DFT results

- Hf₂ZrGeO₈ (I-42m): r2SCAN meta-GGA magnetic moment per formula unit 0.00 μB
- Nb₃B₄ (Immm): DFT (PBE) total spin moment 0.00 μB per formula unit
- Co₇Pt (Fm-3m): DFT (PBEsol) net moment 11.95 μB per formula unit
- Cu₂ZnGeTeS₃ (P1): r2SCAN+rVV10 net moment 0.00 μB per formula unit
- VPb₂I₆ (C2/m): LDA+U (remark: another spin order may be lower) total magnetic moment 3.00 μB/formula unit
- MoRuB₄ (P-6m2): r2SCAN meta-GGA total spin moment 0.00 μB/formula unit
- Be₄TeSe₃ (I-42m): r2SCAN meta-GGA magnetic moment 0.00 μB per formula unit
- Al₉CrO₁₂(BO₃)₂ (P1): r2SCAN+U (remark: the magnetic order is undecided) magnetic moment 3.0 μB/formula unit
- Co₃Ni₂Rh (C2/m): r2SCAN+rVV10 net magnetic moment 8.01 μB/formula unit
- vanadyl phosphate (Ama2): r2SCAN meta-GGA magnetic moment per formula unit 0.00 μB
- CsVMoCl6 (P3m1): DFT (PBE) magnetic moment per formula unit 0.00 μB
- Au₁₂Se₂S₅ (P2): r2SCAN+D4 total spin moment 0.00 μB per formula unit
- MoMnIrGe (F-43m): HSE06 hybrid DFT (remark: doubtful) total spin moment 2.05 μB/formula unit
- EuTl₃Si₇ (R-3c): PBE+U (remark: another spin order may be lower) net magnetic moment per formula unit 7.79 μB
- NdPa₂O₆ (Immm): HSE06 hybrid DFT (remark: 4f moments left out) magnetic moment 0.00 μB per formula unit
- La₂Bi₂Ti₃O₁₂ (Aea2): r2SCAN meta-GGA magnetic moment 0.00 μB per formula unit